DFT results

Task: estimate the DFT (r2SCAN) result for tetragonal Mg6ScZr5N12 [I-4m2].
Answer: calculated band gap 0.00 eV